Simulation summary

| formula | space group | functional | remark | result |
|---|---|---|---|---|
| PtCoAl | P6$_3$/mmc, no. 194 | DFT-HSE06 | doubtful | volume of the unit cell 81.10 Å³; number of atoms in the cell 6; volume per atom 13.52 Å³ |
| V$_3$Mo$_2$Rh | P4/mmm, no. 123 | PET-OMat-S (machine-learned potential) | - | volume of the unit cell (Z = 1) 85.83 Å³ |
| BCl2CsO3Zn2 | R32 | DFT-HSE06 | - | volume of the unit cell (hexagonal axes) 631.0 Å³; number of formula units Z 3 |
| Ca$_2$ScTcO$_6$ | P2$_1$/c, no. 14 | DFT-r2SCAN | - | volume of the unit cell 237.8 Å³; number of formula units Z 2 |